Computed values

Ba4Ra2O in C222
functional: GGA-PBEsol
net spin moment: 0.00 Bohr magnetons per atom

Mg9Ni4Al2O16 in P4/mmm
functional: GGA-PBEsol
net spin moment: 0.00 Bohr magnetons per atom

MgBiS2Br in C2/m
functional: r²SCAN
net spin moment: 0.00 Bohr magnetons per atom

Ir2H in P-31m
functional: r²SCAN
net spin moment: 0.00 Bohr magnetons per atom

CrMnBr6 in Fdd2
functional: r2SCAN+U
net spin moment: 0.88 Bohr magnetons per atom

Cr(SeO4)F in C2/c
functional: r2SCAN+U
net spin moment: 0.00 Bohr magnetons per atom

MoCs2Br6 in I4/mmm
functional: r2SCAN+rVV10
net spin moment: 0.00 Bohr magnetons per atom

CuCsF5 in P4/mmm
functional: r²SCAN
net spin moment: 0.00 Bohr magnetons per atom

PbPd4Sb2As in Imm2
functional: r2SCAN+rVV10
net spin moment: 0.00 Bohr magnetons per atom

AlBaNaP2 in Cmme
functional: HSEsol
net spin moment: 0.00 Bohr magnetons per atom

Ti4Mo3Zn in R-3m
functional: r²SCAN
net spin moment: 0.45 Bohr magnetons per atom

Li5Cr2H13 in C2/m
functional: r²SCAN
net spin moment: 0.00 Bohr magnetons per atom

GaAgPt2 in I4/mcm
functional: r²SCAN
net spin moment: 0.00 Bohr magnetons per atom

VLi2Se2 in P-4m2
functional: LDA
net spin moment: 0.58 Bohr magnetons per atom

PdZr6Sb2 in P-62m
functional: GGA-PBE
net spin moment: 0.00 Bohr magnetons per atom

Ni6MnGeTe in Cmcm
functional: r2SCAN+rVV10
remark: the magnetic order is undecided
net spin moment: 0.00 Bohr magnetons per atom